Computed values

| formula | space group | functional | interband imaginary permittivity ε″ at 0.5 eV | interband imaginary permittivity ε″ at 0.75 eV | interband imaginary permittivity ε″ at 1 eV | interband imaginary permittivity ε″ at 1.25 eV | interband imaginary permittivity ε″ at 1.5 eV | interband imaginary permittivity ε″ at 2 eV |
|---|---|---|---|---|---|---|---|---|
| Pd6PtAu5 | Cmmm | DFT-r2SCAN | 75 | 49 | 37 | 29 | 24 | 16 |
| monoclinic Ga4Ni2Y3 | C2/m, no. 12 | DFT-r2SCAN | 65 | 53 | 47 | 30 | 24 | 15 |